r2SCAN run on Be2V2O7 (beryllium vanadium oxide) (C2/c) finished: hole eff. mass (7° from c) = 2.2 m₀, hole eff. mass (7° from bc-plane normal) = 4.1 m₀, hole eff. mass (b direction) = 4.2 m₀